| compound | system | method | remark | energy of formation for net charge +1 with the electron chemical potential at the VBM [eV] | energy of formation for net charge 0 with the electron chemical potential at the VBM [eV] |
|---|---|---|---|---|---|
| defect spinel Ti3Zn2O8 | Cl-for-O substitution (ClO), 24e site at (0.11, 0.14, 0.39), most favorable growth conditions for the defect | r²SCAN with HSE06 band edges | further charges may be stable | -2.16 | 1.76 |